Calculated properties

formula; space group; case; theory; remark; enthalpy of formation [eV per atom]; experimental value
GeSe; Cmc21; -; r2SCAN+rVV10; -; -0.18; GeSe (Pnma): formation enthalpy = -0.26066 eV/atom (298.15 K)
Na2Ba2(O2)3; I213; -; r²SCAN; -; -1.63; -
BaMg2Pt; Cmcm; -; GGA-PBE; -; -0.59; -
Zr2GeTe2; R-3m; -; r2SCAN+rVV10; -; -0.99; -
Al8Se5S3; P3m1; -; r2SCAN+D3(BJ); -; -0.90; -
BaMg2Sb2; P-3m1; -; PET-MAD-S 1.6 (machine-learned potential); -; -0.98; -
Sr3In5; Cmcm; -; r²SCAN; -; -0.60; -
wolframite-type MgWO4; -; -; rev-vdW-DF2; -; -2.60; formation enthalpy = -345.2 kcal/mol (298 K)
Pd2BiSb; P-6m2; -; GGA-PBEsol; -; -0.38; -
TaTc2Ga; Fm-3m; -; GGA-PBEsol; -; -0.27; -
TlPaSe3; Pnma; -; r2SCAN+rVV10; -; -1.19; -
TbLu3C2F2; R3m; -; r²SCAN; -; -1.82; -
K2Tl2Al3F13; P-1; -; r2SCAN+rVV10; -; -3.37; -
Cs5Au2Bi; C2/m; spin-unpolarized; GGA-PBE; -; -0.32; -
Na2MgC4; I-42d; -; r²SCAN; -; 0.19; -
LaWRe; Imma; -; r²SCAN; -; 0.29; -
LiCaCu2P2; P-3m1; -; r²SCAN; -; -0.73; -
β-BaZn2As2; I4/mmm; spin-unpolarized; r²SCAN; -; -0.81; -
Li2(IO3)2(O2); P1; -; GGA-PBEsol; -; -0.76; -
Y2ScInN4; R3m; -; DFT-LDA; doubtful: it includes the strain energy of another functional's geometry; -1.60; -
LiLaPd2; Fm-3m; -; GGA-PBEsol; -; -0.49; -
CaMnScO4; C2; -; r2SCAN+U+rVV10; -; -3.11; -
CoGe(BO3)2; R-3; -; PBE+U; -; -2.18; -
CsRbBr5Cl; Pmn21; -; r2SCAN+rVV10; -; -1.14; -